At the r²SCAN with HSE06's opening level, amorphous SiO2/largely crystalline HfO2 with an oxide layer of 75% Tb and 25% Sc (remark: a learned potential made the glass; 4f levels left out) shows a calculated VBM-to-CBM gap of the slab of 4.939 eV.